formula  space group  functional  result
HfAg2Br2Cl4  C2/m  r²SCAN+D3(BJ)  highest phonon frequency at q = 0 for the cell used in the calculation 301.6 cm-1; alloy formation enthalpy from the P-31m parent compounds Ag2HfCl6 and Ag2HfBr6 -1.366 meV atom⁻¹
Ac2NOCl  I-4m2  DFT (r2SCAN)  highest phonon frequency at q = 0 for the cell used in the calculation 579.4 cm-1
Te5Se3O16  Pm  r²SCAN+D3(BJ)  highest phonon frequency at q = 0 for the cell used in the calculation 891.5 cm-1
molybdenum trioxide  P-42_1m  DFT-PBEsol  highest phonon frequency at q = 0 for the cell used in the calculation 999.3 cm-1
Al4SeS3H4  P1  r²SCAN+D3(BJ)  highest phonon frequency at q = 0 for the cell used in the calculation 4367 cm-1
Ga3AlSiO8  Cm  DFT (r2SCAN)  highest phonon frequency at q = 0 for the cell used in the calculation 881.1 cm-1; alloy formation enthalpy from the C2/m parent compounds Al4SiO8 and Ga4SiO8 -1.744 meV atom⁻¹
Ga3AlSb4  Amm2  PET-OMat-S (machine-learned potential)  highest phonon frequency at q = 0 for the cell used in the calculation 311.4 cm-1
NbTaBa3O8  R3m  r²SCAN+D3(BJ)-ATM  highest phonon frequency at q = 0 for the cell used in the calculation 882.0 cm-1
GaBN2  P-4m2  BEEF-vdW  highest phonon frequency at q = 0 for the cell used in the calculation 919.4 cm-1
Cd2KCsAs2  C2/m  DFT-PBEsol  highest phonon frequency at q = 0 for the cell used in the calculation 202.6 cm-1
Nb3N5  Cmcm  DFT-PBEsol  highest phonon frequency at q = 0 for the cell used in the calculation 832.1 cm-1
Ba2Pb2SbSe2Br  I4/mmm  PET-OMAD-S (machine-learned potential)  highest phonon frequency at q = 0 for the cell used in the calculation 148.2 cm-1
Mo2Y5LaO12  P1  DFT (r2SCAN)  highest phonon frequency at q = 0 for the cell used in the calculation 618.4 cm-1; maximum local spin moment 1.962 μB; alloy formation enthalpy from the R-3 parent compounds Y3MoO6 and La3MoO6 6.806 meV atom⁻¹
antiperovskite Sr3SnO  Pm-3m  DFT (r2SCAN)  highest phonon frequency at q = 0 for the cell used in the calculation 328.5 cm-1
HfGaSb  P4/nmm  PET-OMat-S (machine-learned potential)  highest phonon frequency at q = 0 for the cell used in the calculation 174.8 cm-1
KCs3RbF5  Cm  DFT-PBEsol  highest phonon frequency at q = 0 for the cell used in the calculation 221.4 cm-1; alloy formation enthalpy from the C2/m parent compounds RbK4F5 and RbCs4F5 9.661 meV atom⁻¹
Bi3ScSe4Te2  Cm  rVV10  highest phonon frequency at q = 0 for the cell used in the calculation 209.5 cm-1